Simulation summary

- Sb0.429Bi3.571GeTe7 (space group P-3m1), disordered solid solution: r²SCAN+rVV10 mean nearest-neighbor Bi–Te bond distance 3.15 Å, mean nearest-neighbor Sb–Te bond distance 3.11 Å
- ZnGa0.25Al1.75O4 (space group Fd-3m), disordered solid solution: r²SCAN mean nearest-neighbor Al–O bond distance 1.91 Å, mean nearest-neighbor Ga–O bond distance 1.98 Å